{"formula": "CaAgTl", "sg": "P-6m2", "xc": "r²SCAN", "principal EFG component Vzz at the Ca site [×10²¹ V/m²]": -0.13, "electric field gradient asymmetry η at the calcium nucleus": 0.00, "Ca quadrupolar coupling constant CQ (absolute value) [MHz]": 0.128, "highest ν_NQR(Ca) [MHz]": 0.027, "principal EFG component Vzz at the Ag site [×10²¹ V/m²]": 11.3, "electric field gradient asymmetry η at the silver nucleus": 0.00}
{"formula": "ZrGaSe(001) slab", "sg": "P4/nmm", "xc": "r²SCAN", "E_surf [J m-2]": 0.33}
{"formula": "CoAg6F12", "sg": "P-1", "xc": "r²SCAN+U", "silver phonon band centre [cm^-1]": 111, "cobalt phonon band centre [cm^-1]": 267, "fluorine phonon band centre [cm^-1]": 222}
{"formula": "Fm-3m Ir(100) on Pm-3m HoMg(100), fit 3", "xc": "r²SCAN+rVV10", "W_sep [J m-2]": 5.26, "closest atomic contact across the interface [Å]": 2.84, "work function of the film minus that of the substrate [eV]": 2.72}
{"formula": "MgCN2 (magnesium carbodiimide)", "sg": "P6_3/mmc", "case": "Mg_{i}", "xc": "r²SCAN with HSE06 band edges", "luminescence band width at 300 K for capture of an electron by the defect with charge +2 [eV]": 0.77}
{"formula": "hexagonal antiperovskite Ba3SbN", "case": "Cr_{Ba}, in the growth that favours it most", "xc": "r²SCAN+rVV10 with HSE06 band edges", "remark": "further charges may be stable", "E_form at the VBM (q = +1) [eV]": 0.98, "E_form at the VBM (q = 0) [eV]": 1.68}
{"formula": "SnMgS2", "sg": "P6_3mc", "xc": "PBE0", "calculated energy band gap [eV]": 2.31}
{"formula": "CdAg2SiTe2Se2", "sg": "C2", "xc": "HSE", "calculated energy band gap [eV]": 1.33}
{"formula": "InIr2U2", "sg": "P4/mbm", "xc": "r²SCAN", "ωp [eV]": 1.70, "r.m.s. Fermi speed [×10⁵ m/s]": 1.51, "resistivity–mean free path product (ρλ) [×10⁻¹⁶ Ω m²]": 29.8, "smallest principal plasma frequency [eV]": 1.64, "maximum plasma frequency [eV]": 1.81, "product of resistivity and electron mean free path along the most favourable axis [×10⁻¹⁶ Ω m²]": 26.6}
{"formula": "LaScCu2Si2", "sg": "P-3m1", "xc": "r²SCAN", "mean energy for a set of vacant lattice sites [eV]": 1.84}
{"formula": "YMg4Ag2", "sg": "P42/mnm", "xc": "r²SCAN", "maximum ρλ over the transport axes [×10⁻¹⁶ Ω m²]": 16.1}
{"formula": "In2NiMg2", "sg": "I4_1/amd", "xc": "r²SCAN", "real part ε1 of the complex permittivity for 633 nm light": -12, "imaginary dielectric function ε2(633 nm)": 19}
{"formula": "hexagonal HfB2(10-11) on an orthorhombic BaSi2O5(100) substrate", "xc": "r²SCAN+rVV10 with HSE06 band edges", "remark": "this method failed a lab check: a barrier's change between two metals on one substrate", "Ec − EF at the interface [eV]": 1.72, "EF − Ev at the interface [eV]": 4.96}
{"formula": "AcHF4", "sg": "Cmcm", "xc": "r²SCAN + SOC", "valence-band spin splitting Δv [meV]": 0.00, "valence-band spin-splitting strength αv [eV Å]": 0.00, "conduction-band spin splitting [meV]": 0.00, "spin-splitting parameter α of the conduction band [eV Å]": 0.00}
{"formula": "BiNi2Sc2Sb", "sg": "Pm", "xc": "r²SCAN", "incompressibility [GPa]": 106}
{"formula": "Cr3TeSe2", "sg": "R-3m", "xc": "r²SCAN+rVV10", "density ρ [g/cm³]": 6.01, "cohesion energy [eV atom⁻¹]": 3.75, "DOS(EF) [per eV per atom]": 0.36}
{"formula": "In6Cu6La", "sg": "Immm", "xc": "r²SCAN", "calculated energy band gap [eV]": 0.00}
{"formula": "HgAg2O2", "sg": "P4_32_12", "xc": "HSE", "calculated energy band gap [eV]": 1.39}
{"formula": "ScBiAc2S6", "sg": "P2_1/c", "xc": "r²SCAN+rVV10", "energy above hull (E_hull) [meV atom⁻¹]": 18, "cohesion energy [eV atom⁻¹]": 5.25, "density ρ [g/cm³]": 5.87, "formation energy with SOC [eV atom⁻¹]": -1.919}
{"formula": "lanthanum-oxygen glass (40 at.% La and 60 at.% O)", "case": "Ca_{La}, mean over sites", "xc": "HSE", "remark": "this method failed its lab check; a learned potential made the glass", "(0/-) CTL above the VBM [eV]": 0.73, "(0/-) CTL below the CBM [eV]": 4.03}
{"formula": "CmSb5O12", "sg": "R-3m", "xc": "r²SCAN", "E_f [eV atom⁻¹]": -1.82}
{"formula": "wurtzite-derived beryllium silicon nitride(110) slab", "case": "BeN termination above BeN and SiN", "xc": "r²SCAN", "E_surf [J m-2]": 3.41}
{"formula": "LiCaOCl", "sg": "P63mc", "xc": "HSE", "calculated energy band gap [eV]": 5.73}
{"formula": "C26H34Cl4NOPPd", "sg": "P1", "xc": "r²SCAN+rVV10", "energy above hull (E_hull) [meV atom⁻¹]": 159, "cohesion energy [eV atom⁻¹]": 4.57, "density ρ [g/cm³]": 1.59}
{"formula": "Ba3Sr2Si2N6", "sg": "C2/c", "xc": "r²SCAN + SOC", "carrier concentration n = p in the undoped material at 900 K [per cm³]": 6e+15}
{"formula": "FeP3O11", "sg": "C2/c", "xc": "r²SCAN+U", "avg. Bader vol. (Fe) [Å³]": 7.4, "avg. Bader vol. (P) [Å³]": 3.0, "avg. Bader vol. (O) [Å³]": 15.7}
{"formula": "SiS2 (silicon(IV) sulfide)", "sg": "Ibam", "case": "wavelength: 248, thickness: 2000, diameter: 50, bias: 3, gap: HSE06, bands: semilocal", "xc": "HSE06, without spin-orbit coupling", "calculated photodiode Eg [eV]": 4.26}
{"formula": "Ga4Cu4Zr3", "sg": "Immm", "xc": "r²SCAN", "rigidity modulus [GPa]": 76, "tensile modulus [GPa]": 191}
{"formula": "ZnRuCoMn", "sg": "F-43m", "xc": "r²SCAN", "imaginary part of the interband dielectric function at 0.5 eV": 75, "imaginary part of the interband dielectric function at 0.75 eV": 53, "imaginary part of the interband dielectric function at 1 eV": 48, "imaginary part of the interband dielectric function at 1.25 eV": 39, "imaginary part of the interband dielectric function at 1.5 eV": 33, "imaginary part of the interband dielectric function at 2 eV": 31}
{"formula": "Pt2NiCu3", "sg": "I41/amd", "xc": "EAM (force field)", "incompressibility [GPa]": 177}
{"formula": "NiTc3P4", "sg": "Pm", "xc": "r²SCAN", "avg. Bader vol. (Tc) [Å³]": 13.3, "avg. Bader vol. (Ni) [Å³]": 10.2, "avg. Bader vol. (P) [Å³]": 13.9}
{"formula": "Ga2CuIr2CoHf2", "sg": "P-4m2", "xc": "r²SCAN + SOC", "orbital magnetic moment of cobalt with spins along c [Bohr magnetons]": 0.046, "orbital moment of Co for a-axis magnetisation [Bohr magnetons]": 0.047}